At the r²SCAN level, FeCoP (F-43m) shows a cell volume V of 151.4 Å³ and a number of atoms in the cell of 12.

According to r²SCAN, KLaAu₂Sb₂ (P-3m1) has a cell volume V of 176.7 Å³ and a number of atoms in the cell of 6.

At the r²SCAN+U level, NpTi₂O₆ (C2/m) shows a cell volume V of 224.1 Å³, a number of atoms in the cell of 18 and a volume per atom of 12.45 Å³.

According to r²SCAN, Pb₄CdSnSe₆ (P-3m1) has a cell volume V (12 atoms) of 335.3 Å³.

At the r²SCAN+rVV10 level, Sb₂Se₅ (Fdd2) shows a cell volume V of 1645 Å³ and a number of atoms in the cell of 56.

At the HSE06 level, InAgAs₂ (P2/m) (remark: doubtful: it relaxed to a cell whose proportions differ from the given one's by over 8%) shows a cell volume V of 90.56 Å³, a number of formula units Z of 1 and a volume per atom of 22.64 Å³.

At the PET-OMAD-S (machine-learned potential) level, BP (Fm-3m) shows a cell volume V of 78.48 Å³, a number of formula units Z of 4 and a volume per atom of 9.810 Å³.

According to vdW-DF-cx, LaBiOSe₂ (P4/nmm) has a cell volume V of 246.1 Å³, a number of formula units Z of 2 and a volume per atom of 24.61 Å³.

At the r²SCAN+rVV10 level, Cu₅(NH₃)₄(CN)₆ (P2₁/c) shows a cell volume V of 686.4 Å³ and a number of atoms in the cell of 66.

At the PBE level, ScAlAs2 (R-3m) shows a cell volume V (hexagonal axes) of 236.3 Å³ and a number of formula units Z of 3.

According to r²SCAN+rVV10, BiSbTe3 (R3m) has a cell volume V (hexagonal axes, Z = 3) of 509.3 Å³ and a volume per atom of 33.95 Å³.

According to PBEsol, LaSb5O12 (R-3m) has a cell volume V (hexagonal axes, 54 atoms) of 765.6 Å³ and a volume per atom of 14.18 Å³.

At the r²SCAN level, NbMnSi (P-62m) shows a cell volume V of 129.2 Å³ and a number of formula units Z of 3.

At the r²SCAN+U level, CeAl(BO₃)₂ (R-3) shows a cell volume V (hexagonal axes) of 312.3 Å³ and a number of formula units Z of 3.

According to r²SCAN, Ag₈Cd₁₅Al₈RhO₃₂ (I-4) has a cell volume V (128 atoms) of 1828 Å³.

At the HSE06 level, ZnSnO₃ (Amm2) shows a cell volume V of 167.3 Å³, a number of atoms in the cell of 10 and a volume per atom of 16.73 Å³.